First-principles data

| formula | symmetry | method | result |
|---|---|---|---|
| CuZr8 | I4/mmm, No. 139 | r2SCAN meta-GGA | Zr 4d orbital occupancy per atom 3.1; zirconium 4d band centre (filled states only, Fermi level at zero) -1.37 eV; Cu 3d orbital occupancy per atom 9.7; copper 3d band centre (filled states only, Fermi level at zero) -2.76 eV |
| Ga3Pt4La2P | P-4m2, No. 115 | r2SCAN meta-GGA | Ga 4s orbital occupancy per atom 1.2; gallium 4s band centre (filled states only, Fermi level at zero) -7.00 eV; Ga 4p orbital occupancy per atom 2.1; gallium 4p band centre (filled states only, Fermi level at zero) -3.37 eV; P 3p orbital occupancy per atom 3.5; phosphorus 3p band centre (filled states only, Fermi level at zero) -4.59 eV |
| cesium hexabromotungstate(V) (CsWBr6) | R3m, No. 160 | r2SCAN+U+rVV10 | Cs 5p orbital occupancy per atom 6.0; normalized first moment of the occupied Cs 5p projected density of states about the VBM -6.84 eV; W 5d orbital occupancy per atom 4.3; Br 4p orbital occupancy per atom 5.3; normalized first moment of the occupied Br 4p projected density of states about the VBM -1.88 eV |
| C16H30Si2 | P-1, No. 2 | r2SCAN+rVV10 | Si 3p orbital occupancy per atom 1.9; C 2p orbital occupancy per atom 3.4; normalized first moment of the occupied C 2p projected density of states about the VBM -4.58 eV; H 1s orbital occupancy per atom 0.6; normalized first moment of the occupied H 1s projected density of states about the VBM -4.75 eV |
| SrZnCoP2O8 | P-1, No. 2 | r2SCAN+U | O 2p orbital occupancy per atom 5.1; normalized first moment of the occupied O 2p projected density of states about the VBM -3.43 eV |
| Ga5Fe2Y4 | P2/m, No. 10 | r2SCAN meta-GGA | Y 4d orbital occupancy per atom 2.0; yttrium 4d band centre (filled states only, Fermi level at zero) -1.94 eV; Fe 3d orbital occupancy per atom 6.7; iron 3d band centre (filled states only, Fermi level at zero) -2.47 eV; Ga 4s orbital occupancy per atom 1.1; gallium 4s band centre (filled states only, Fermi level at zero) -6.43 eV |
| La2ZnZrO6 | R-3 | r2SCAN meta-GGA | La 5d orbital occupancy per atom 1.2; normalized first moment of the occupied La 5d projected density of states about the VBM -2.63 eV; La 4f orbital occupancy per atom 0.2; normalized first moment of the occupied La 4f projected density of states about the VBM -1.78 eV; Zn 3d orbital occupancy per atom 9.9; normalized first moment of the occupied Zn 3d projected density of states about the VBM -4.08 eV |
| AuCsSeS2 | C2/c, No. 15 | r2SCAN+rVV10 | S 3p orbital occupancy per atom 4.6; normalized first moment of the occupied S 3p projected density of states about the VBM -2.83 eV |
| Sn2Cs3I2Br5 | I4/mmm, No. 139 | r2SCAN+rVV10 | Cs 5p orbital occupancy per atom 6.0; normalized first moment of the occupied Cs 5p projected density of states about the VBM -8.99 eV; Sn 5s orbital occupancy per atom 1.9; normalized first moment of the occupied Sn 5s projected density of states about the VBM -6.12 eV; Sn 5p orbital occupancy per atom 1.6; I 5p orbital occupancy per atom 5.6 |
| Sn3InPt2Ba2 | Cm, No. 8 | r2SCAN meta-GGA | Ba 5p orbital occupancy per atom 6.0; barium 5p band centre (filled states only, Fermi level at zero) -14.01 eV; Pt 5d orbital occupancy per atom 9.1; platinum 5d band centre (filled states only, Fermi level at zero) -3.39 eV; In 5s orbital occupancy per atom 1.4; indium 5s band centre (filled states only, Fermi level at zero) -5.30 eV |
| GaIn2Ag4Ca | R-3m, No. 166 | r2SCAN meta-GGA | Ag 4d orbital occupancy per atom 9.8; silver 4d band centre (filled states only, Fermi level at zero) -5.28 eV; In 5s orbital occupancy per atom 1.5; indium 5s band centre (filled states only, Fermi level at zero) -5.59 eV; In 5p orbital occupancy per atom 2.6; indium 5p band centre (filled states only, Fermi level at zero) -2.71 eV |
| Pt8La3Sb | R3m, No. 160 | r2SCAN meta-GGA | La 5d orbital occupancy per atom 2.1; lanthanum 5d band centre (filled states only, Fermi level at zero) -3.44 eV; La 4f orbital occupancy per atom 0.2; lanthanum 4f band centre (filled states only, Fermi level at zero) -2.51 eV; Pt 5d orbital occupancy per atom 8.9; platinum 5d band centre (filled states only, Fermi level at zero) -3.45 eV |